Simulation summary

[constrained RPA (on PBEsol's bands without spin)] lithium copper oxide Li2CuO2 in C2/m: U_cRPA (frontier d bands) = 3.6 eV, correlation strength U/W of the frontier d bands from constrained RPA = 3.19, interionic electron-transfer cost normalised to the hopping-induced spread of the orbitals = 3.95